Simulation summary

FeAl6(100)/YF3(010) junction / r2SCAN+rVV10 / shortest interatomic distance across the interface 1.91 Å / interfacial dipole 1.10 eV
Pb3S6Tl2U [C2/m, No. 12] / HSE06 / calculated smallest direct gap 2.07 eV
Cu3Ga6Y2 [P-62m, No. 189] / r2SCAN / real part of the dielectric constant at a wavelength of 633 nm 0.42 / optical dielectric constant (imaginary part, 633 nm) 20
CuO12V5 [C2/m, No. 12] / r2SCAN+U / enthalpy of formation -2.19 eV atom⁻¹
Al2Ba3N4 [C2/c, No. 15] / r2SCAN / number of electrons in occupied 5p states per Ba atom 5.9 / occupied Ba 5p band center relative to the valence band maximum -12.50 eV / number of electrons in occupied 3p states per Al atom 1.0 / occupied Al 3p band center relative to the valence band maximum -2.64 eV / number of electrons in occupied 2p states per N atom 4.6 / occupied N 2p band center relative to the valence band maximum -1.60 eV
Te4Ti2V [Cm, No. 8] / r2SCAN shifted to the HSE06 gap / long-wavelength refractive index 4.73 / high-frequency relative permittivity 22.3 / refractive index at 589 nm 3.07 / optical birefringence (λ → ∞) 0.742 / birefringence value (Δn) at λ = 589 nm 0.306 / optical absorption edge at 1 μm⁻¹ (direct transitions only) 0.66 eV
Cd2PbRb2S4 [C2/m, No. 12] / PBEsol / lowest ω_opt(Γ) (< 0 if imaginary) 36.89 1/cm / mean high-frequency relative permittivity 5.650 / static refractive index n(0) averaged over directions 2.377
ScZr2NiCu2Al3 [Amm2] / r2SCAN / absorption cross section per unit volume of a small sphere in water from 400 to 700 nm 15 μm²/μm³ / absorption cross section per unit volume of a small sphere in water from 700 to 1350 nm 5.7 μm²/μm³
K2PuAs2O6 [C2/m] / HSE06 / calculated bandgap energy 2.84 eV
CFKO3Sr [P-6m2, No. 187] / PBEsol / total (electronic + ionic) dielectric constant 13.2
GaW on amorphous Al2O3 / r2SCAN with HSE06 band edges (remark: a learned potential made the glass; doubtful) / p-type barrier height 4.25 eV
GaIn4P3Sb2 [F222, No. 22], Sb-site Sn, 1 in every 6 substituted / optB88-vdW (remark: doubtful: it includes the strain energy of another functional's geometry) / substitution energy E_sub 0.68 eV
RaPuO4(OH)·H2O [P-1, No. 2] / r2SCAN / splitting between the top valence band and the next same-spin band 0.00 eV / splitting between the highest spin-up and highest spin-down valence states 0.01 eV
Ba2GePd [Amm2, No. 38] / r2SCAN / enthalpy of formation -0.65 eV atom⁻¹
F-43m GaN(100) on I4/mmm Ca4P2O(001) / r2SCAN+rVV10 / work of separation per unit area 3.25 J/m² / shortest interatomic distance across the interface 2.24 Å / interfacial dipole 0.27 eV
O16P3VZn6 [P1, No. 1] / r2SCAN / bulk modulus B0 35 GPa